Formula	Space group	Case	Functional	Result	expt.
Cu2Te2O5Cl2	P-4	-	r2SCAN	heat capacity at 50 K and constant volume 63 J/(mol K); heat capacity at 100 K and constant volume 123 J/(mol K); heat capacity at 200 K and constant volume 190 J/(mol K); heat capacity at 298 K and constant volume 224 J/(mol K); heat capacity at 600 K and constant volume 258 J/(mol K); heat capacity at 1000 K and constant volume 268 J/(mol K)	-
Rh3Pt2B2	C2/m	-	r2SCAN	E_above_hull 98 meV per atom; E_coh per atom 5.95 eV/atom; DOS(EF) 0.85 per eV per atom; Sommerfeld parameter γ from the bare DOS at EF 14.07 mJ/(mol K²); ρ 13.91 g/cm³; energy of formation including the spin-orbit interaction -0.211 eV/atom	-
BaTaO3	Pm-3m	-	r2SCAN	average linear CTE at room temperature 6.302 ×10⁻⁶ K⁻¹; Grüneisen constant γ at room temperature 1.498; CP(T = 300 K) 103.30 J/(mol K); entropy at 298.15 K 114.10 J/(mol K)	-
ScFe2Si2	Pbcm	-	PBEsol+DMFT at 600 K with a fixed double counting	proportion of states on the magnetic ions at the poorer edge of the DMFT band gap, defined as 0 if the gap is absent or set by a broad band 0.00 %; electronic heat capacity coefficient by DMFT 42.5 mJ/(mol K²)	-
TeSO4	Cc	-	r²SCAN, harmonic, at constant volume	r²SCAN-calculated harmonic lattice heat capacity Cv at 298 K 109.2 J/(mol K)	-
HfRhCoGa	F-43m	[110]–[001] shear strain: +1.2%	PBEsol+DMFT	Sommerfeld constant 21.056 mJ/(mol K²)	-
YFeRh4Ga2	P4/mmm	-	r2SCAN	E_above_hull 35 meV per atom; E_coh per atom 5.21 eV/atom; DOS(EF) 0.36 per eV per atom; Sommerfeld parameter γ from the bare DOS at EF 6.88 mJ/(mol K²); ρ 9.69 g/cm³	-
Y2Ru3Ga5	Ibam	-	r2SCAN	E_above_hull 11 meV per atom; E_coh per atom 4.72 eV/atom; DOS(EF) 0.57 per eV per atom; Sommerfeld parameter γ from the bare DOS at EF 13.5 mJ/(mol K²); ρ 7.78 g/cm³	-
GdWO4Cl	C2/m	-	r2SCAN	heat capacity at 50 K and constant volume 38.5 J/(mol K); heat capacity at 100 K and constant volume 80.5 J/(mol K); heat capacity at 200 K and constant volume 120.4 J/(mol K); heat capacity at 298 K and constant volume 138.6 J/(mol K); heat capacity at 600 K and constant volume 161.0 J/(mol K); heat capacity at 1000 K and constant volume 169.4 J/(mol K)	-
Co3Ni5	Cmmm	-	r2SCAN	E_above_hull 17 meV per atom; E_coh per atom 4.68 eV/atom; DOS(EF) 0.80 per eV per atom; Sommerfeld parameter γ from the bare DOS at EF 15.04 mJ/(mol K²); ρ 9.19 g/cm³	-
KLiSe	P4/nmm	-	PET-OMAD-S (machine-learned potential)	average linear CTE at room temperature 29.74 ×10⁻⁶ K⁻¹; Grüneisen constant γ at room temperature 1.358; CP(T = 300 K) 72.03 J/(mol K); entropy at 298.15 K 103.65 J/(mol K)	-
FePt2Cu	P4/mmm	-	r2SCAN	E_above_hull 21 meV per atom; E_coh per atom 5.29 eV/atom; DOS(EF) 0.29 per eV per atom; Sommerfeld parameter γ from the bare DOS at EF 2.76 mJ/(mol K²); ρ 15.46 g/cm³; energy of formation including the spin-orbit interaction -0.289 eV/atom	density 15.6 g/cm³ (tulameenite, calculated from lattice constants, X-ray cell)
In4AsSb3	P-4m2	-	PBEsol	wavenumber of the lowest-lying optical phonon at the Brillouin zone centre (negative if imaginary) 37.54 cm⁻¹; average linear CTE at room temperature 5.356 ×10⁻⁶ K⁻¹; Grüneisen constant γ at room temperature 0.599; CP(T = 300 K) 193.44 J/(mol K); entropy at 298.15 K 346.16 J/(mol K)	-
Au3GaSn	C2/m	-	r2SCAN	E_above_hull 44 meV per atom; E_coh per atom 3.37 eV/atom; DOS(EF) 0.32 per eV per atom; Sommerfeld parameter γ from the bare DOS at EF 3.75 mJ/(mol K²); ρ 12.82 g/cm³; energy of formation including the spin-orbit interaction -0.105 eV/atom	-
W2MnB2	P4/mbm	-	r2SCAN	E_above_hull 0.0 meV per atom; E_coh per atom 6.74 eV/atom; DOS(EF) 0.33 per eV per atom; Sommerfeld parameter γ from the bare DOS at EF 3.85 mJ/(mol K²); ρ 13.91 g/cm³; energy of formation including the spin-orbit interaction -0.413 eV/atom	-
Bi2RuO6	P42/mnm	-	r2SCAN	E_above_hull 67 meV per atom; E_coh per atom 4.20 eV/atom; DOS(EF) 0.21 per eV per atom; Sommerfeld parameter γ from the bare DOS at EF 4.41 mJ/(mol K²); ρ 8.20 g/cm³; energy of formation including the spin-orbit interaction -0.991 eV/atom	-
SrFeSn3	I4mm	-	r2SCAN	E_above_hull 170 meV per atom; E_coh per atom 3.44 eV/atom; DOS(EF) 0.58 per eV per atom; Sommerfeld parameter γ from the bare DOS at EF 6.80 mJ/(mol K²); ρ 6.42 g/cm³; energy of formation including the spin-orbit interaction -0.193 eV/atom	-
LaPdZnGa2	I-4m2	-	r2SCAN	E_above_hull 34 meV per atom; E_coh per atom 3.74 eV/atom; DOS(EF) 0.57 per eV per atom; Sommerfeld parameter γ from the bare DOS at EF 6.70 mJ/(mol K²); ρ 7.62 g/cm³	-
RbCuPuTe2Se	P21/m	-	r²SCAN+rVV10	E_above_hull 27 meV per atom; E_coh per atom 3.83 eV/atom; DOS(EF) 0.40 per eV per atom; Sommerfeld parameter γ from the bare DOS at EF 5.70 mJ/(mol K²); ρ 6.25 g/cm³; energy of formation including the spin-orbit interaction -1.105 eV/atom	-
Mg3NBi	Pm-3m	-	PBEsol	average linear CTE at room temperature 14.57 ×10⁻⁶ K⁻¹; Grüneisen constant γ at room temperature 1.585; CP(T = 300 K) 112.30 J/(mol K); entropy at 298.15 K 134.65 J/(mol K)	-
Ti2C	P-3m1	-	PBEsol+DMFT	Sommerfeld constant 4.905 mJ/(mol K²)	-
Ni8Te	I4/mmm	(001) surface, 3.6 Å film	PBEsol+DMFT	Sommerfeld constant 320.94 mJ/(mol K²)	-
HfTaNbWSi2	Cm	-	PBEsol+DMFT	Sommerfeld constant 7.104 mJ/(mol K²)	-
YWN3	C2/c	-	r2SCAN	heat capacity at 50 K and constant volume 17.5 J/(mol K); heat capacity at 100 K and constant volume 42.0 J/(mol K); heat capacity at 200 K and constant volume 74.0 J/(mol K); heat capacity at 298 K and constant volume 91.5 J/(mol K); heat capacity at 600 K and constant volume 113.0 J/(mol K); heat capacity at 1000 K and constant volume 120.0 J/(mol K)	-
NbAu4	R-3m	(10-11) surface, 10.0 Å thick film	PBEsol+DMFT	Sommerfeld constant 4.950 mJ/(mol K²)	-
La2Cu3AuGe4	P-4m2	-	r2SCAN	E_above_hull 25 meV per atom; E_coh per atom 4.43 eV/atom; DOS(EF) 0.33 per eV per atom; Sommerfeld parameter γ from the bare DOS at EF 7.7 mJ/(mol K²); ρ 8.44 g/cm³; energy of formation including the spin-orbit interaction -0.593 eV/atom	-
La6Ir4Pd	I-42m	-	r2SCAN	E_above_hull 80 meV per atom; E_coh per atom 5.82 eV/atom; DOS(EF) 0.57 per eV per atom; Sommerfeld parameter γ from the bare DOS at EF 14.6 mJ/(mol K²); ρ 10.03 g/cm³; energy of formation including the spin-orbit interaction -0.684 eV/atom	-
InGa2Al2Sb5	Imm2	-	r2SCAN	wavenumber of the lowest-lying optical phonon at the Brillouin zone centre (negative if imaginary) 41.95 cm⁻¹; average linear CTE at room temperature 5.162 ×10⁻⁶ K⁻¹; Grüneisen constant γ at room temperature 0.629; CP(T = 300 K) 234.9 J/(mol K); entropy at 298.15 K 370.6 J/(mol K)	-
RbLiO	Pnma	-	r2SCAN	50 K vibrational entropy 12.9 J/(mol K); 100 K vibrational entropy 32.1 J/(mol K); 200 K vibrational entropy 62.1 J/(mol K); 298 K vibrational entropy 84.9 J/(mol K); 600 K vibrational entropy 131.7 J/(mol K); 1000 K vibrational entropy 168.9 J/(mol K)	-
Sr4CuTi3O12	Im-3m	-	r2SCAN	E_above_hull 56 meV per atom; E_coh per atom 5.91 eV/atom; DOS(EF) 0.29 per eV per atom; Sommerfeld parameter γ from the bare DOS at EF 13.6 mJ/(mol K²); ρ 5.29 g/cm³	-
Sn4Sb3Se	Cmmm	-	r²SCAN+rVV10	E_above_hull 38 meV per atom; E_coh per atom 3.21 eV/atom; DOS(EF) 0.36 per eV per atom; Sommerfeld parameter γ from the bare DOS at EF 6.72 mJ/(mol K²); ρ 6.85 g/cm³; energy of formation including the spin-orbit interaction -0.089 eV/atom	-
La3TiSb5	P63/mcm	-	r²SCAN+rVV10	E_above_hull 0.0 meV per atom; E_coh per atom 4.69 eV/atom; DOS(EF) 0.31 per eV per atom; Sommerfeld parameter γ from the bare DOS at EF 6.57 mJ/(mol K²); ρ 7.16 g/cm³; energy of formation including the spin-orbit interaction -1.193 eV/atom	-